Simulation summary

Within PBE, KNi$_{3}$Sn$_{3}$ (space group #59) is found to have a conventional cell volume (14 atoms) of 275.9 Å³.
Within PBE, Al$_{6}$AsPN$_{4}$ (space group #8) is found to have a unit cell volume of 324.4 Å³, a number of atoms in the cell of 24 and a volume per atom of 13.52 Å³.
FeRhPtGa (space group I-4m2) was studied in r2SCAN, where its conventional cell volume equals 110.9 Å³ and its number of formula units Z equals 2.
GaAlNP (space group #156) was studied in PBE+D3, where its cell volume V equals 126.8 Å³ and its number of atoms in the cell equals 8.
AlGaTeSe (space group #6) was studied in PBE+D3(BJ), where its unit cell volume (8 atoms) equals 217.8 Å³.
CuAgB$_{2}$S$_{4}$ (space group #82) was studied in r2SCAN, where its cell volume equals 242.0 Å³ and its number of formula units Z equals 2.
Ba$_{5}$Zn$_{2}$ON$_{4}$ (space group #139) was studied in r2SCAN, where its unit cell volume equals 534.2 Å³ and its number of formula units Z equals 2.
PbTiI$_{6}$ (space group #146) was studied in PET-OMat-S+D3(BJ) (machine-learned potential), where its unit cell volume (hexagonal axes) equals 929.0 Å³, its number of atoms in the cell equals 24 and its volume per atom equals 38.71 Å³.
Within PBEsol, Mg$_{2}$ScPt$_{9}$ (space group #166) is found to have a volume of the conventional unit cell (hexagonal axes) of 613.9 Å³ and a number of atoms in the cell of 36.
Within r2SCAN, Fe$_{4}$Ni$_{5}$Ge$_{3}$ (space group #123) is found to have a unit cell volume of 139.9 Å³, a number of atoms in the cell of 12 and a volume per atom of 11.66 Å³.
Within LDA, ScGaAlN$_{3}$ (space group #44) is found to have a unit cell volume of 113.9 Å³ and a number of formula units Z of 2.
InVO$_{4}$ (space group #65) was studied in PW91, where its unit-cell volume equals 140.9 Å³ and its number of formula units Z equals 2.